{"formula": "LiBi2FeS5", "sg": "C2/m", "xc": "r²SCAN", "net moment per formula unit [μB]": 0.00}
{"formula": "Fe2PtNi", "sg": "Pmmm", "xc": "r²SCAN", "net magnetic moment [μB per formula unit]": 6.95}